Computed values

When NbRh2Al5 [Cm] is calculated with PBEsol, the unit cell volume is 238.0 Å³ and the number of formula units Z is 2.

When SrMgZnTe [F-43m] is calculated with r2SCAN+rVV10, the unit cell volume is 446.4 Å³ and the number of formula units Z is 4.

When KYIn2Br6 [R3] is calculated with PET-OMat-S (machine-learned potential), the conventional cell volume (hexagonal axes) is 1197 Å³, the number of atoms in the cell is 30 and the volume per atom is 39.90 Å³.

We ran vdW-DF3-opt2 on HfIr2Sb2Zr [#111] and found that its volume of the conventional unit cell is 258.4 Å³ and its number of atoms in the cell is 12.

We ran SevenNet-0 (machine-learned potential) on Sb2POF [P4/nmm] and found that its conventional cell volume is 178.4 Å³ and its number of atoms in the cell is 10.

We ran HISS on MoPt3 [#59] and found that its conventional cell volume (Z = 2) is 118.8 Å³.

We ran r²SCAN on Ba2O5S [#12] and found that its conventional cell volume is 565.4 Å³ and its number of formula units Z is 4.

When Bi12O20Ti [#197] is calculated with B3LYP, the conventional cell volume (Z = 2) is 1133 Å³.

When Nb2NiSi2 [#127] is calculated with HSE06, the unit-cell volume (Z = 2) is 142.0 Å³ and the volume per atom is 14.20 Å³.

When Al4P3Sb [Amm2] is calculated with PBE, the conventional cell volume is 367.7 Å³ and the number of atoms in the cell is 16.

We ran rVV10 on AsNi5Te2 [#139] and found that its cell volume V (16 atoms) is 272.2 Å³ and its volume per atom is 17.01 Å³.

When Pd3Rh [Pm-3m] is calculated with PBEsol, the unit-cell volume (4 atoms) is 57.27 Å³.

When CdSeTeZn [#160] is calculated with WC, the conventional cell volume (hexagonal axes) is 335.2 Å³ and the number of atoms in the cell is 12.

We ran r²SCAN on As2LuSc [#115] and found that its unit cell volume (4 atoms) is 119.1 Å³.

When Mn11Si5 [Amm2] is calculated with r²SCAN, the cell volume is 408.6 Å³, the number of atoms in the cell is 32 and the volume per atom is 12.77 Å³.

When K2O6OsTl3 [#12] is calculated with r²SCAN, the volume of the conventional unit cell (24 atoms) is 416.6 Å³.

When C4HfZr3 [#139] is calculated with HSEsol, the cell volume is 201.4 Å³, the number of atoms in the cell is 16 and the volume per atom is 12.59 Å³.

We ran LDA on In4O3 [#11] and found that its volume of the unit cell (Z = 2) is 228.8 Å³ and its volume per atom is 16.35 Å³.

When LuOsSi3 [#107] is calculated with optPBE-vdW, the unit-cell volume is 172.9 Å³ and the number of formula units Z is 2.

We ran MACE-MPA-0 (machine-learned potential) on NbIrRhPt [Pmmm] and found that its unit cell volume (Z = 1) is 61.15 Å³.

When SrHOBr [P63mc] is calculated with r²SCAN, the cell volume V is 161.2 Å³, the number of formula units Z is 2 and the volume per atom is 20.16 Å³.

When La2Ni2Y [#65] is calculated with r2SCAN+rVV10, the cell volume V (Z = 2) is 245.6 Å³.

We ran r²SCAN on CdCu4O6Sr [#25] and found that its cell volume is 151.2 Å³, its number of atoms in the cell is 12 and its volume per atom is 12.60 Å³.

We ran PET-OMAD-S (machine-learned potential) on tetragonal perovskite HfO3Sr and found that its unit cell volume (Z = 4) is 268.6 Å³.